tetragonal CaIn2Te (I4/mmm, tetragonal) was studied in r2SCAN+rVV10, where its planar-surface α_s equals 35 %, its localized surface plasmon resonance quality factor −ε_1/ε_2 at 633 nm equals 0.84, its reflectance at 633 nm equals 61 %, its luminous transmittance in daylight (10 nm film) equals 61 % and its polarization contrast in reflectance at 633 nm equals 51 points.

monoclinic CrF8Tc (C2/c, monoclinic) was studied in a study of an altermagnet's splitting in HSE06 (with r2SCAN's k-mesh correction), where its average altermagnetic spin splitting (HSE06) equals 0.029 eV.